Q: What does DFT (r2SCAN) give for monoclinic intermetallic Ni3Al5 (No. 15)?
A: The width of the hyperbolic frequency range is 0.00 eV and the mean imaginary dielectric constant ε₂ due to interband transitions at wavelengths of 800 to 2500 nm is 32.

Task: estimate the hybrid DFT (HSE06) result for TlCdHfF7 (Cmcm).
Answer: computed lowest direct bandgap 6.36 eV, computed band gap including spin-orbit coupling 6.17 eV and computed lowest direct energy gap with spin–orbit effects 6.17 eV

Q: What does DFT (r2SCAN) give for Si(111)/NiSi(100) heterointerface with Bi atoms occupying Si sites (2D concentration of 1.3×10¹⁴ atoms per cm²) (remark: the contact is strongly strained; an idealized interface; this method failed its lab check)?
A: The relative energy when substituting for Si in the bulk-like region of Si (main interface site = 0) is 0.76 eV, the E(Si site, 6th atomic layer of Si) − E(main interface site) is 0.58 eV, the E_rel (substitutional, Si atomic layer 3, main interface site = 0) is 0.30 eV, the site energy when replacing a host atom in the second silicon atomic layer, with the main interface site taken as zero is 0.27 eV, the energy of the substitutional solute in the first atomic layer on the Si side, relative to the primary interface site is 0.00 eV and the energy for Si-site substitution in the NiSi interior with respect to the main interfacial site is 1.52 eV.

Q: What does r²SCAN+rVV10 give for amorphous La0.51Al0.34Zr0.15O1.57 (remark: a learned potential made the glass)?
A: The mean Born effective charge of aluminum is 2.72 e, the mean Born effective charge of lanthanum is 4.08 e, the mean Born effective charge of oxygen is -2.37 e and the mean Born effective charge of zirconium is 4.79 e.

Task: estimate the DFT (r2SCAN) result for orthorhombic intermetallic BaSrPd2 (No. 26).
Answer: −Re(ε)/Im(ε) at a wavelength of 633 nm 0.00, αs (opaque sample) 51 %, light transmittance τv of a 10 nm layer 41 %, width of the hyperbolic frequency range 0.00 eV and mean imaginary dielectric constant ε₂ due to interband transitions at wavelengths of 800 to 2500 nm 28

Q: What does DFT (r2SCAN) give for monoclinic caesium pentaborate (No. 14)?
A: The electron band mass is 0.55 m0.

Q: What does DFT (r2SCAN) give for cubic Na4HF3 (No. 221)?
A: The formation energy from the elements is -2.28 eV atom⁻¹.

Q: What does r²SCAN + spin-orbit coupling give for electrons in Ba4BiPO (I4mm) (remark: The undoped crystal's own electrons and holes change the coefficient by 10 μV/K or more up to 10¹⁸ per cm³ at 600 K and up to 10¹⁹ at 900 K, and the second set's often at heavier doping and lower temperature too. Those values hang on the gap, and on giving electrons and holes the same relaxation time. r2SCAN usually makes a gap too narrow. HSE06 gives these bands a gap of 0.69 eV)?
A: The maximum PF/τ at 300 K is 3.5 ×10¹⁰ W/(m K² s), the maximum PF/τ at 600 K is 11 ×10¹⁰ W/(m K² s) and the maximum PF/τ at 900 K is 20 ×10¹⁰ W/(m K² s).

Q: What does DFT (r2SCAN) give for tetragonal intermetallic Ti2ZnIn (No. 123)?
A: The density ρ is 6.60 g cm⁻³, the decomposition energy ΔEd (compound minus competing phases) is -14 meV per atom, the E_coh is 3.59 eV atom⁻¹ and the total DOS at the Fermi energy is 0.26 per eV per atom.

Task: estimate the mBJ result for cubic Cs3TeO4H (No. 215).
Answer: computed energy gap 3.50 eV

Task: estimate the r²SCAN+rVV10 and PBEsol+U result for monoclinic MnIn2Se2S2 (No. 5).
Answer: static dielectric constant 10.0

Task: estimate the DFT (r2SCAN) result for orthorhombic intermetallic Y2Ni3 (No. 43).
Answer: formation energy from the elements -0.34 eV atom⁻¹

Q: What does DFT (r2SCAN) give for tetragonal intermetallic Hf2Au3 (No. 139)?
A: The electric field gradient asymmetry η at the hafnium nucleus is 0.00.

Task: estimate the DFT (r2SCAN) result for Ba2Pd4In3Bi (P-4m2).
Answer: formation energy from the elements -0.68 eV atom⁻¹

Task: estimate the DFT (r2SCAN) result for a (103) slab of tetragonal yttrium gold silicide (YAu2Si2) (No. 139) (Au-terminated, with Si beneath).
Answer: surface formation energy 0.86 J m-2

Q: What does rSCAN give for hexagonal titanium aluminum nitride (Ti2AlN) (No. 194) (uniaxial strain ε = -1.6% along [0001])?
A: The computed energy gap is 0.00 eV.
In experiments on unstrained Ti2AlN (MAX phase, P63/mmc), the band gap is 0 eV (a metal, no gap).

Task: estimate the r²SCAN with HSE06 band edges result for the V(Zn) defect in zinc aluminate spinel (No. 227).
Answer: (−/2−) level relative to the valence band maximum 2.43 eV and (−/2−) level's depth below the conduction band minimum 3.55 eV

Task: estimate the r²SCAN and HSE06 result for hexagonal yttrium manganese gallium sulfide (Y3MnGaS7) (No. 173).
Answer: highest polar longitudinal optical phonon frequency 404 cm⁻¹

Task: estimate the r²SCAN+rVV10 result for monoclinic Al2O3 (100)/CaGa4O7 (100).
Answer: ideal work of separation 1.63 J m-2, smallest cross-interface atomic separation 1.86 angstrom and interfacial dipole energy -0.681 eV

Q: What does r²SCAN+rVV10 give for Ag2ZnSeBr2 (Cmc21)?
A: The main component Vzz of the EFG tensor at Ag is -8.56 ×10²¹ V/m², the electric field gradient asymmetry η at the silver nucleus is 0.68, the main component Vzz of the EFG tensor at Zn is -4.24 ×10²¹ V/m², the electric field gradient asymmetry η at the zinc nucleus is 0.60, the size of the Zn NMR quadrupolar coupling CQ is 12.5 MHz and the highest Zn NQR frequency is 3.54 MHz.

Q: What does DFT (r2SCAN) give for MnFe2P (I-4)?
A: The saturation magnetization is 1.90 T and the Fermi-level spin polarization is -34 %.

Task: estimate the r²SCAN+U result for a (112) slab of triclinic lithium nickel cobalt oxide (Li2NiCoO4) (No. 2) (on: cation).
Answer: CO adsorption energy at a metal or metalloid cation site -0.26 eV, H2O adsorption energy at a metal or metalloid cation site -0.78 eV and relative energy of adsorption ΔEad(CO) − ΔEad(H2O) at a surface metal or metalloid ion 0.51 eV

Task: estimate the DFT (r2SCAN) result for monoclinic BaCuBS3 (No. 12).
Answer: electron effective mass mn* (density of states) 1.6 m0, CB effective density of states at 300 K 5.2e+19 cm^-3, energy distance from the lowest conduction band to the next 1.01 eV, effective mass of a hole (m*h) 0.88 m0, effective hole mass for density of states calculations 2.0 m0 and effective density of states in the valence band at 300 K 6.9e+19 cm^-3

Task: estimate the DFT (r2SCAN) result for cubic Li4Be3(PO4)3Cl (No. 218).
Answer: static dielectric constant 5.0

Q: What does r²SCAN+rVV10 with HSE06 band edges give for the Cd(S) defect in cubic magnesium cadmium sulfide (MgCd3S4) (No. 215) (in the growth regime where the defect forms most readily) (remark: further charges may be stable)?
A: The defect formation energy ΔHD,q (q = +2, EF = EV) is -0.74 eV, the defect formation energy ΔHD,q (q = +1, EF = EV) is 1.14 eV, the defect formation energy ΔHD,q (q = 0, EF = EV) is 3.00 eV, the defect formation energy ΔHD,q (q = -1, EF = EV) is 6.05 eV and the defect formation energy ΔHD,q (q = -2, EF = EV) is 9.29 eV.

Q: What does r²SCAN+rVV10 give for monoclinic barium gold bismuth phosphide (BaAu2BiP) (No. 11)?
A: The main component Vzz of the EFG tensor at Ba is -5.60 ×10²¹ V/m², the electric field gradient asymmetry η at the barium nucleus is 0.38, the size of the Ba NMR quadrupolar coupling CQ is 32.0 MHz, the highest Ba NQR frequency is 16.4 MHz, the main component Vzz of the EFG tensor at Bi is -65.2 ×10²¹ V/m² and the electric field gradient asymmetry η at the bismuth nucleus is 0.21.

Q: What does DFT (r2SCAN) give for tetragonal intermetallic Sr2Pt4Zn3Sn (No. 115) (remark: metallic, and in good metals electrons carry most of the heat)?
A: The ratio of bulk to shear moduli (K/G) is 3.58, the longitudinal acoustic velocity is 3.62 km s⁻¹, the S-wave velocity VS is 1.63 km s⁻¹, the average elastic wave velocity vm is 1.84 km s⁻¹, the θ_Debye is 201 K and the κph,min is 0.52 W m-1 K-1.

Q: What does r²SCAN with HSE06 band edges give for the H(i) defect in luzonite-type Ga3AlAs4?
A: The PL FWHM (300 K, electron capture, initial charge 0) is 0.37 eV.

Q: What does DFT (r2SCAN) give for hexagonal intermetallic WCo7 (No. 187)?
A: The slope of ω(P) for the highest-energy phonon is 2.6 cm-1/GPa, the mode Grüneisen parameter of the highest-frequency phonon is 2.14, the minimum phonon Gruneisen parameter with a low-frequency cutoff of 50 cm-1 is 2.0 and the incompressibility is 232 GPa.

Q: What does r²SCAN-L give for hexagonal molybdenum monoarsenide (No. 194)?
A: The density of states within about 0.2 eV of the Fermi energy is 0.513 states/eV per atom.

Task: estimate the r²SCAN + spin-orbit coupling result for p-type conduction in tetragonal silver copper vanadium selenide (AgCu2VSe4) (No. 111) (remark: The undoped crystal's own electrons and holes change the coefficient by 10 μV/K or more up to 10¹⁹ per cm³ at 900 K, and the second set's often at heavier doping and lower temperature too. Those values hang on the gap, and on giving electrons and holes the same relaxation time. r2SCAN usually makes a gap too narrow. HSE06 gives these bands a gap of 1.59 eV).
Answer: Seebeck coefficient at 900 K and a carrier concentration of 1e+18 cm⁻³ 450 μV K⁻¹, Seebeck coefficient at 900 K and a carrier concentration of 1e+19 cm⁻³ 489 μV K⁻¹, Seebeck coefficient at 900 K and a carrier concentration of 1e+20 cm⁻³ 316 μV K⁻¹ and Seebeck coefficient at 900 K and a carrier concentration of 1e+21 cm⁻³ 139 μV K⁻¹

Task: estimate the DFT (r2SCAN) result for orthorhombic thallium indium fluoride (TlIn3F10) (No. 51).
Answer: shear modulus 26.2 GPa, Young's modulus E 66.8 GPa, Poisson's coefficient ν 0.27, density ρ 5.92 g cm⁻³, bulk modulus 44.5 GPa and AU 3.0